Simulation summary

1. rhombohedral Ti₆NO (R-3), neutral vacant Ti site, 32-atom supercell, referenced to the pure elements: rMS-RPBEl (remark: doubtful: it includes the strain energy of another functional's geometry) formation enthalpy 3.1 eV
2. tetragonal MgCoNi₂C (P4/mmm): LDA (VWN) density of states within about 0.2 eV of the Fermi energy 0.673 states/eV per atom
3. orthorhombic MgMn₂Au₂Sn (Imm2): PBEsol+DMFT (remark: not the ground state) largest long-lived d-shell local moment in the paramagnetic state 3.727 μ_B, instantaneous d-shell moment (maximum over sites) 3.819 μ_B
4. monoclinic Zn₂NiMn₃O₈ (C2/m): r2SCAN+U b-axis electron effective mass 0.89 m_e, electron effective mass at 5° from the c axis 0.92 m_e, m_e* at 5° from the (100) plane normal 1.0 m_e
5. rhombohedral KZn₄P₃ (R-3m), C dopant on a P site, 3b site (0, 0, 0.5): r2SCAN with HSE06 band edges charge-state transition level (0/1-) referenced to the VBM 0.01 eV, charge-state transition level (0/1-) under the CBM 1.19 eV
6. ZrHf2SSe5 (P3m1), at 1 GPa: r2SCAN+rVV10 relative volume variation -2.930 %
7. tetragonal YScAg₄ (P4/mmm): DFT-r2SCAN E_f -0.3 eV/atom
8. triclinic Rb₂W₂O₃(O₂)₄·3H₂O (P-1): DFT-r2SCAN elastic stiffness C11 33.2 GPa, elastic stiffness C12 18.6 GPa, elastic stiffness C13 17.2 GPa, elastic stiffness C22 44.9 GPa, elastic stiffness C23 16.2 GPa, elastic stiffness C33 41.2 GPa
9. thortveitite (Sc₂Si₂O₇), temperature: 300, mass of: Si, mass: 47.9: Boltzmann equation in r2SCAN, with Si's mass set to 47.9 off-diagonal share of the phonon thermal conductivity at 300 K from r2SCAN Boltzmann transport with one atomic species assigned a different mass 4.87 %, four-phonon contribution to the total scattering rate of heat-carrying phonons at 300 K with one element's mass modified (BTE, r2SCAN) 15.7 %, Λ_50 at 300 K (phonon BTE, r2SCAN, mass of one element changed) 39.4 nm, a-axis lattice thermal conductivity κ_lat at 300 K with mass substitution on one element (r2SCAN, phonon BTE) 9.30 W m⁻¹ K⁻¹, r2SCAN lattice thermal conductivity κ_lat in the b direction at 300 K from the Boltzmann transport equation with one element's mass altered 8.73 W m⁻¹ K⁻¹, κ_ph ∥ c (300 K, phonon BTE, DFT-r2SCAN, modified mass for one element) 9.93 W m⁻¹ K⁻¹
10. triclinic YAgW₂O₈ (P1): DFT-r2SCAN electron effective mass m_e* at 22° to [10−1] 1.4 m_e, electron effective mass m_e* at 23° to [110] 1.8 m_e, electron effective mass m_e* at 24° to [1−11] 3.4 m_e
11. Sr5Sb3F (I4/mcm): HSE06 with spin–orbit coupling thermopower of the undoped material at 600 K assuming DOS-proportional scattering 605 μV K⁻¹, thermopower of the undoped material at 900 K assuming DOS-proportional scattering 384 μV K⁻¹
12. rhombohedral VFe₄AlGe₂ (R-3m): DFT-r2SCAN average volume per atom 11 Å3/atom